First-principles data

| compound | method | result |
|---|---|---|
| copper gallium diselenide (110)/zinc silicon arsenide (110) stack | r2SCAN+rVV10 | work of separation 1.45 J/m²; shortest distance across 2.34 Å; interface dipole -0.03 eV |
| cadmium (0001)/titanium monosilicide (110) (FeB type) | r2SCAN+rVV10 | work of separation 1.34 J/m²; work of adhesion (at most twice the metal's surface energy) 0.92 J/m²; contact angle 0 degrees; spacing 1.98 Å |